DFT results

At the PET-MAD-S 1.6 (machine-learned potential) level, InGa₄P₂Sb₃ [Imm2] shows an elastic Debye temperature of 279.4 K.